MgZnTe$_{2}$ (P-4m2, tetragonal) was studied in an optimally tuned hybrid (PBE-based), where its tuned share of exact exchange at short range equals 39.2 % and its spread of the Wannier function that it's tuned on equals 2.88 Å².
Within an optimally tuned hybrid (PBE-based), MgCdS$_{2}$ (P3m1, trigonal) is found to have a tuned share of exact exchange at short range of 31.4 % and a spread of the Wannier function that it's tuned on of 2.58 Å².
Within an optimally tuned hybrid (PBE-based), Li6SbAs (I41/amd) is found to have a tuned share of exact exchange at short range of 32.2 % and a spread of the Wannier function that it's tuned on of 3.91 Å².
ZnCrO$_{4}$ (Cmcm, orthorhombic) was studied in an optimally tuned hybrid (PBE-based), where its tuned share of exact exchange at short range equals 18.3 % and its spread of the Wannier function that it's tuned on equals 1.02 Å².
vacancy-ordered double perovskite Cs$_{2}$TeCl$_{6}$ was studied in an optimally tuned hybrid (PBE-based), where its tuned share of exact exchange at short range equals 38.0 % and its spread of the Wannier function that it's tuned on equals 7.52 Å².
Within an optimally tuned hybrid (PBE-based), Rb3Ga4AsBr12 (I23, cubic) is found to have a tuned share of exact exchange at short range of 44.5 % and a spread of the Wannier function that it's tuned on of 1.78 Å².
HfS$_{3}$ (P2$_{1}$/m, monoclinic) was studied in an optimally tuned hybrid (PBE-based), where its tuned share of exact exchange at short range equals 25.9 % and its spread of the Wannier function that it's tuned on equals 2.32 Å².
LiAsTe$_{2}$ (R-3m, rhombohedral) was studied in an optimally tuned hybrid (PBE-based), where its tuned share of exact exchange at short range equals 18.2 % and its spread of the Wannier function that it's tuned on equals 4.78 Å².
Within an optimally tuned hybrid (PBE-based), demicheleite-(Br) (BiSBr) is found to have a tuned share of exact exchange at short range of 20.5 % and a spread of the Wannier function that it's tuned on of 3.68 Å².
As$_{2}$O$_{5}$ (P2$_{1}$2$_{1}$2$_{1}$, orthorhombic) was studied in an optimally tuned hybrid (PBE-based), where its tuned share of exact exchange at short range equals 26.5 % and its spread of the Wannier function that it's tuned on equals 0.80 Å².
K$_{3}$LuSi$_{2}$O$_{7}$ (P6$_{3}$/mmc, hexagonal) was studied in an optimally tuned hybrid (PBE-based), where its tuned share of exact exchange at short range equals 34.8 % and its spread of the Wannier function that it's tuned on equals 1.01 Å².
Cs3Bi2Cl9 (P-3m1) was studied in an optimally tuned hybrid (PBE-based), where its tuned share of exact exchange at short range equals 39.6 % and its spread of the Wannier function that it's tuned on equals 2.12 Å².